elpasolite Cs₂NaBiCl₆ by r²SCAN+rVV10 -> maximum chlorine nuclear quadrupole resonance (NQR) frequency 8.62 MHz
CdRh₂S₄ in Fd3̄m by r²SCAN -> maximum sulfur nuclear quadrupole resonance (NQR) frequency 0.227 MHz
Tl₃(SO₄)F in P4̄3m by r²SCAN -> maximum oxygen nuclear quadrupole resonance (NQR) frequency 2.48 MHz, principal EFG component Vzz at the F site 0.00 ×10²¹ V/m²